DFT results

Within r2SCAN+rVV10, Pm-3m TiRu(100) on P4/mmm CoPt(001), fit 2 is found to have a W$_{sep}$ of 5.28 J/m^2, a shortest interatomic distance across the interface of 2.53 angstrom and a work function difference (TiRu minus CoPt) of -0.994 eV.
Fm-3m Cu(111) on R-3m SmSI(0001) was studied in r2SCAN+rVV10 (remark: this method failed a lab check: work of separation), where its W$_{sep}$ equals 0.353 J/m^2.